Simulation summary

| Crystal | Space group | Functional | E$_{f}$ [eV per atom] |
|---|---|---|---|
| SrPd$_{2}$GaGe | P4/nmm | r²SCAN | -0.7 |
| HfCoSi | P4/nmm | r²SCAN | -0.8 |
| V$_{2}$Ru$_{5}$GaB$_{2}$ | P4/mbm | r²SCAN | -0.4 |
| Ca$_{4}$P$_{2}$Te | Fd-3m | r²SCAN+rVV10 | -1.4 |
| WO$_{3}$(N$_{2}$O$_{4}$) | P1 | r²SCAN+rVV10 | -1.0 |
| LaMn$_{2}$GeP | I4mm | r²SCAN | -0.8 |
| Fe$_{10}$O$_{11}$F$_{9}$ | Pm | r²SCAN+U | -2.0 |
| LiC$_{6}$ | R-3m | r²SCAN | 0.0 |
| Cu$_{2}$HgGeSSe$_{3}$ | Cm | GGA-PBEsol | -0.3 |
| Os$_{3}$Te$_{8}$ | R-3 | r²SCAN | 0.0 |
| C$_{12}$H$_{10}$N$_{2}$S$_{2}$Sn | P-1 | r²SCAN+rVV10 | 0.1 |
| PuIn$_{2}$Bi | P4/mmm | r²SCAN | -0.5 |